- Ti$_2$AlO in P6$_3$/mmc: BEEF-vdW formation energy -1.47 eV/atom
- Tl2MnSnS4 in I-42m: r2SCAN+rVV10 formation energy -0.71 eV/atom
- Sn$_5$GeAs$_6$ in Cm: LDA (remark: doubtful: it includes the strain energy of another functional's geometry) formation energy -0.03 eV/atom
- ordered Hf$_{0.75}$Zr$_{0.25}$Zn in P4/mmm: r2SCAN formation energy -0.26 eV/atom